With r2SCAN+D3(BJ)-ATM, we obtain for monoclinic Sr₅MgO₆ (C2/m) (remark: doubtful) a harmonic mean of the directional hole effective masses of 0.923 m_e.
With r²SCAN, we obtain for tetragonal LaScOSe₂ (P4/nmm) a harmonic mean of the directional hole effective masses of 0.709 m_e.
Calculations on rhombohedral Al₄C₃ (+2.25% shear strain between [0001] and [11-20]) with r²SCAN yield a harmonic mean of the directional hole effective masses of 0.745 m_e, an E(ε) − E(0) of 2.094 meV atom⁻¹ and a shear stress of 2.620 GPa.
Calculations on monoclinic Sr₅N₂SeS (Cm) with SG4 yield a harmonic mean of the directional hole effective masses of 1.784 m_e and a mixing energy relative to Sr₅N₂S₂ and Sr₅N₂Se₂ in the C2/m structure of 2.092 meV atom⁻¹.
With r²SCAN, we obtain for tetragonal Ba₃Hf₂O₇ (I4/mmm) (remark: doubtful) a harmonic mean of the directional hole effective masses of 1.457 m_e.
With GGA-PBEsol, we obtain for Sr3In2As4 (C2/m) (remark: doubtful: the gap is so narrow that the bands may be inverted) a harmonic mean of the directional hole effective masses of 0.159 m_e.
Calculations on IrBiS (P213) (-3.6% uniaxial strain along [001]) with r2SCAN+D3(BJ)+SOC (remark: doubtful) yield a harmonic mean of the directional hole effective masses of 0.381 m_e.
With GGA-PBEsol, we obtain for cubic ordered CaSi₀.₅Ge₀.₅O₃ (Fm3̄m) (1 + 1 superlattice) a harmonic mean of the directional hole effective masses of 0.878 m_e, a Voigt–Reuss–Hill shear modulus of 141.6 GPa, an aggregate Young's modulus Y (VRH) of 347.1 GPa, a polycrystalline Poisson's ratio ν (Hill average) of 0.226, a polycrystalline longitudinal sound velocity of 9.218 km s⁻¹ and a transverse sound velocity vt of the polycrystalline aggregate of 5.485 km s⁻¹.